{"formula": "sodium protactinium oxide NaPaO3", "sg": "R3c", "xc": "r2SCAN+rVV10", "density [g/cm³]": 6.89, "energy above competing phases [meV/atom]": 29, "cohesive energy [eV/atom]": 6.63}
{"formula": "copper platinum oxide CuPt2O3", "sg": "Cccm", "xc": "r2SCAN", "density [g/cm³]": 11.44, "energy above competing phases [meV/atom]": 28, "cohesive energy [eV/atom]": 4.55}
{"formula": "copper beryllium aluminum oxide CuBe4AlO6", "sg": "R-3m", "xc": "r2SCAN+U", "density [g/cm³]": 3.94, "energy above competing phases [meV/atom]": 6}
{"formula": "barium indium oxide Ba5In2O2", "sg": "C2/m", "xc": "r2SCAN+rVV10", "density [g/cm³]": 5.13}